Within DFT-HSE06, Li2ScMnSe4 (P2/m) is found to have a cell volume (8 atoms) of 158.7 Å³.
Within OFR2, CuMgP (P4/nmm) is found to have a cell volume of 88.57 Å³ and a number of formula units Z of 2.
NbPt₂S₃Se₃ (P3m1) was studied in vdW-DF3-opt2, where its cell volume V equals 180.4 Å³ and its number of atoms in the cell equals 9.
Within r2SCAN+U, FeNpO₄ (P2₁/c) is found to have a volume of the conventional unit cell of 155.4 Å³ and a number of formula units Z of 2.
Ba2MgInZn2Ga4 (C222) was studied in CHGNet 0.3.0 (machine-learned potential), where its cell volume equals 491.4 Å³, its number of formula units Z equals 2 and its volume per atom equals 24.57 Å³.
Within OFR2, V2Cu (P21/m) is found to have a unit-cell volume (Z = 2) of 74.70 Å³ and a volume per atom of 12.45 Å³.
Within DFT-HSE06, La₂MgSeTe₃ (Pnma) is found to have a unit cell volume (28 atoms) of 1053 Å³.
Within r2SCAN+U, AgO₄Pu (C2/m) is found to have a unit cell volume (12 atoms) of 167.5 Å³.
Within r2SCAN+U, ferric orthophosphate (C2) is found to have a cell volume of 293.0 Å³, a number of formula units Z of 4 and a volume per atom of 12.21 Å³.
ordered InP₀.₅Sb₀.₅ (P3m1) was studied in DFT-PBEsol, where its cell volume (4 atoms) equals 119.2 Å³.
Within PET-OMat-S (machine-learned potential), Hf₅Ta (P6̄2m) is found to have a cell volume V (6 atoms) of 130.1 Å³.
germanium (Ia3̄) was studied in PET-OMat-S (machine-learned potential), where its volume of the unit cell (16 atoms) equals 348.8 Å³.
ScSe₂Y (P4/mmm) was studied in PET-OMat-S (machine-learned potential), where its cell volume V (Z = 1) equals 90.02 Å³.
nickel monoselenide (P6₃mc) was studied in PET-OMAD-S (machine-learned potential), where its unit cell volume equals 71.58 Å³ and its number of formula units Z equals 2.
yttrium orthoniobate (Cmmm) was studied in DFT-PBEsol, where its cell volume (Z = 2) equals 156.9 Å³.
Within optB88-vdW, H₆Na₂Pd (Fm3̄m) is found to have a unit-cell volume (36 atoms) of 387.4 Å³.
BaCoN (Pnma) was studied in DFT-r2SCAN, where its unit-cell volume (Z = 20) equals 1242 Å³.
V2PdHgS4 (P312) was studied in DFT-r2SCAN, where its unit-cell volume (Z = 3) equals 407.9 Å³.
NiSnTe₄Tl₂ (I4̄2m) was studied in DFT-PBEsol, where its conventional cell volume equals 450.2 Å³, its number of formula units Z equals 2 and its volume per atom equals 28.14 Å³.
La₂Na₂O₃Se (Imm2) was studied in MACE-MPA-0 (machine-learned potential), where its unit-cell volume equals 355.7 Å³, its number of atoms in the cell equals 16 and its volume per atom equals 22.23 Å³.
CaLa2Zn (P4/mmm) was studied in DFT-PBEsol, where its cell volume equals 125.6 Å³ and its number of formula units Z equals 1.
Within EAM (force field), TaAg2 (Cmcm) is found to have a unit cell volume of 212.6 Å³ and a number of atoms in the cell of 12.
Within DFT-r2SCAN, IrPtAl2 (Cmmm) is found to have a cell volume (Z = 2) of 111.4 Å³.
palladium triphosphide (Im3̄) was studied in DFT-PBEsol, where its conventional cell volume (32 atoms) equals 533.4 Å³.